* SrPbCu4O4 in P-1, temperature: 300: Boltzmann equation in r²SCAN+U mean phonon thermal conductivity κph at 300 K calculated using r2SCAN with a Hubbard U correction 1.05 W/m·K, r2SCAN+U BTE phonon thermal conductivity κph in the direction of poorest heat conduction at 300 K 0.91 W/m·K, κL,max/κL,min at 300 K from the r²SCAN+U phonon BTE 1.34, mean relative phonon linewidth at 300 K (BTE, r2SCAN+U) 6.53 %, off-diagonal share of the phonon thermal conductivity at 300 K in an r2SCAN+U BTE calculation 30.15 %